Formula, Symmetry, System, Functional, Remark, Result
RuCuAl, F-43m, -, GGA-PBEsol, without LO-TO splitting, top zone-centre optical mode 288 cm^-1
ScOBr, Pmmn, -, vdW-DF3-opt2, -, crystallographic density Dx 3.88 g/cc; energy above the convex hull of competing phases -33 meV per atom
intermetallic Ti₃W₃Al₂, R32, -, GGA-PBEsol, -, V/N 15 Å³ per atom
titanite-type MnSi₂O₅, -, start: r²SCAN, DFT (r2SCAN), -, energy gap Eg of the r²SCAN calculation used as input to G₀W₀ 3.62 eV